{"compound": "CoS2", "space_group": "Pnnm, orthorhombic", "observed": "CoS2 (cattierite, Pa-3): bulk modulus = 118.3 GPa (single crystal, linear P-V fit to 3.6 GPa, static compression)", "method": "DFT (r2SCAN)", "logarithmic derivative of the magnetic moment with respect to volume": 0.82, "bulk modulus −V(∂P/∂V) [GPa]": 118}